Crystal & Symmetry & Functional & Unit cell volume [Å³] & Number of atoms in the cell \\
\hline
Sr2TeSe2 & I4/mmm & vdW-DF-cx & 300.7 & 10 \\